formula & symmetry & method & result \\
\hline
trigonal Ce3BiTe2 & P-3m1, no. 164 & r²SCAN+rVV10 & energy above the ground-state hull 1 meV/atom; cohesive energy Ec 4.95 eV atom⁻¹; N(EF) 0.81 per eV per atom; γ_bare 11.46 mJ/(mol K²); D_calc 7.25 g/cc; formation energy with SOC -1.500 eV atom⁻¹ \\
tetragonal Zr12AgIn3 & P4/mmm, no. 123 & r²SCAN & energy above the ground-state hull 30 meV/atom; cohesive energy Ec 5.11 eV atom⁻¹; N(EF) 0.95 per eV per atom; γ_bare 36.0 mJ/(mol K²); D_calc 7.29 g/cc \\